Computed values

- WU3Rb2O12 (space group C2/m): r²SCAN+U closest W–O contact distance 1.91 Å, closest U–O contact distance 2.05 Å, closest Rb–O contact distance 3.18 Å
- CuNiRhF6 (space group P42nm): r²SCAN+U pressure derivative of the band gap -22.6 meV/GPa, theoretical bandgap volume deformation potential αV 2.50 eV, theoretical direct band gap deformation potential ∂Eg,dir/∂ln V 0.62 eV, d ln M/d ln V -1.63, bulk modulus 110 GPa
- TaHfLaO6 (space group P-31c), p-type transport: r²SCAN + SOC thermopower at 900 K for a doping level of 1e+18 cm⁻³ 824 μV/K, thermopower at 900 K for a doping level of 1e+19 cm⁻³ 625 μV/K, thermopower at 900 K for a doping level of 1e+20 cm⁻³ 427 μV/K, thermopower at 900 K for a doping level of 1e+21 cm⁻³ 232 μV/K
- CsCl-type BeTi: r2SCAN bulk resistivity at room temperature 22.0 μΩ-cm
- BaPb2AtF5 (space group P4/nmm): r2SCAN Ba 5p orbital occupancy per atom 6.0, VBM-referenced center of mass of the occupied Ba 5p partial DOS -11.38 eV, Pb 6s orbital occupancy per atom 1.9, VBM-referenced center of mass of the occupied Pb 6s partial DOS -6.21 eV, Pb 6p orbital occupancy per atom 0.9, VBM-referenced center of mass of the occupied Pb 6p partial DOS -3.85 eV
- SnBi2Se4 (space group R-3m), p-type transport: r²SCAN + SOC (remark: The undoped crystal's own electrons and holes change the coefficient by 10 μV/K or more up to 10¹⁹ per cm³ at 300 K, up to 10²⁰ at 600 K and up to 10²⁰ at 900 K, and the second set's often at heavier doping and lower temperature too. Those values hang on the gap, and on giving electrons and holes the same relaxation time. r2SCAN usually makes a gap too narrow. HSE06 gives these bands a gap of 0.20 eV) thermopower at 900 K for a doping level of 1e+18 cm⁻³ 59 μV/K, thermopower at 900 K for a doping level of 1e+19 cm⁻³ 82 μV/K, thermopower at 900 K for a doping level of 1e+20 cm⁻³ 224 μV/K, thermopower at 900 K for a doping level of 1e+21 cm⁻³ 156 μV/K
- SnGeBi4Te8 (space group C2/m): HSE06 theoretical bandgap energy 0.89 eV
- (112) RuSrO4 surface (space group I41/a), O-terminated, with O beneath, from the bulk band edges: r2SCAN surface ionisation energy 5.45 eV
- CaFr2H4 (space group I4/mmm): HSE06 theoretical bandgap energy 3.69 eV
- RhSbSe (space group P213), Cl_Se, at the chemical potential limit most favorable to the defect: r²SCAN with HSE06 band edges (remark: further charges may be stable) formation energy in the +1 charge state with the Fermi level at the valence band maximum 0.07 eV, formation energy in the 0 charge state with the Fermi level at the valence band maximum 1.21 eV
- a-Ni28Si14W58: r2SCAN (remark: a learned potential made the glass) density d 15.0 g/cm3
- melt-quenched amorphous Ba0.1Te0.9O1.9: r²SCAN+rVV10 (remark: a learned potential made the glass; this method failed its lab check; its conductivities tend to be low) κ at 300 K in the Allen-Feldman model 0.482 W/m-K, thermal diffusivity at 300 K 0.241 mm²/s
- Zn2Ca2GeSi (space group P-6m2): r2SCAN imaginary part of the interband dielectric function at 0.5 eV 1.7, imaginary part of the interband dielectric function at 0.75 eV 0.07, imaginary part of the interband dielectric function at 1 eV 0.07, imaginary part of the interband dielectric function at 1.25 eV 22, imaginary part of the interband dielectric function at 1.5 eV 27, imaginary part of the interband dielectric function at 2 eV 27
- (100) RhV surface (space group Cmmm), terminated by half a layer of Rh, with V beneath: r2SCAN mean of the two principal surface stresses (tension positive) 1.7 N/m
- USrTl2S4 (space group P2/m): r²SCAN+rVV10 energy above the convex hull 33 meV atom⁻¹, E_coh 4.59 eV per atom, ρ_calc 6.46 g/cm3, formation energy per atom including spin-orbit coupling -1.427 eV per atom
- 4H-NbSe2 (space group P-6m2), double counting: fixed, kelvin: 600, wavelength: 633: r²SCAN+DMFT at 600 K with no U on the anions and a fixed double counting, paramagnetic, from the conductivity under 0.5 eV DMFT plasma frequency from the optical conductivity below 0.5 eV 2.54 eV
- La2CaSr (space group R3m): r2SCAN worst-axis resistivity scaling figure of merit ρ0 × λ 50.1 ×10⁻¹⁶ Ω m², transport spin polarization 29 %
- Cs3PO3F2 (space group Fmm2): r2SCAN me*[010] 0.43 m_e, electron effective mass along a 0.46 m_e, electron effective mass along the c axis 0.48 m_e
- Rh3Co2Ca2B4 (space group Fmmm): r2SCAN mean Bader charge on calcium atoms 1.40 e, mean Bader charge on cobalt atoms -0.16 e, mean Bader charge on rhodium atoms -0.44 e, mean Bader charge on boron atoms -0.30 e
- SrNb2O6 (space group C2/m), at 300 K: r2SCAN median mean free path Λ of thermal energy carriers 27 nm, median speed of heat-carrying phonons 2.9 km/s, median phonon scattering time for heat-carrying modes 8.3 ps
- Y6AuTe3Se2 (space group C2/m): r²SCAN+rVV10 mean Y Bader volume 16.5 Å³, mean Au Bader volume 38.8 Å³, mean Te Bader volume 40.0 Å³, mean Se Bader volume 32.7 Å³
- Bi4Ti3O12 (space group Pc), at 300 K: r2SCAN median mean free path Λ of thermal energy carriers 2.2 nm, median speed of heat-carrying phonons 1.6 km/s, median phonon scattering time for heat-carrying modes 2.1 ps
- Al2Pt3Ni3 (space group Pmmm): r2SCAN unscreened plasma frequency 4.07 eV, rms electron group velocity at EF 4.37 ×10⁵ m/s, ρ0 × λ 14.3 ×10⁻¹⁶ Ω m², minimum plasma frequency 3.95 eV, maximum plasma frequency 4.30 eV, resistivity scaling figure of merit ρλ for the best axis 13.7 ×10⁻¹⁶ Ω m²
- Ta6Al7 (space group R-3m), (10-11) surface, 13.1 Å film: HSE06 theoretical bandgap energy 0.00 eV
- Y2CF2 (space group P-3m1): r2SCAN E_form -2.70 eV per atom
- HfZrTi2P2 (space group I4mm): r2SCAN elastic constant C11 250 GPa, elastic constant C12 139 GPa, elastic constant C13 92.6 GPa, elastic constant C33 313 GPa, elastic constant C44 93.2 GPa, elastic constant C66 142 GPa
- FeB (space group Cmcm), (001) surface, ending in half a plane of FeB over FeB: r2SCAN specific surface energy 3.02 J m-2
- GdVO3 (space group Pnma): HSE06 (remark: not the ground state) largest local spin magnetic moment μ_spin 6.937 μ_B
- In2Ni3 (space group P-3m1): r2SCAN lattice parameter a 4.104 Å, c 5.311 Å, ρ_calc 8.696 g/cm3, nearest-neighbor distance averaged over all atoms 2.502 Å
- Ca3SrN4H2 (space group P1): r2SCAN Ca–neighbour distance averaged over the 7 closest atoms 2.449 Å
- CuRu2O6 (space group P42/mnm), neutral H_i, pure-element reservoirs, 36-atom supercell: PET-OMAD-S (machine-learned potential) E_form -1.00 eV
- Al2SbAs (space group Pmm2), non-spin-polarized: r²SCAN+rVV10 E_form -0.39 eV per atom